Calculated properties

Ca₃Au₄Ge₄ [Immm]; r2SCAN meta-GGA; states at Fermi level with spin-orbit coupling: 0.41 per eV per atom
Ti₂TaVC₄ [P2/m]; r2SCAN meta-GGA; states at Fermi level with spin-orbit coupling: 0.35 per eV per atom; cohesive energy with spin-orbit coupling: 7.30 eV/atom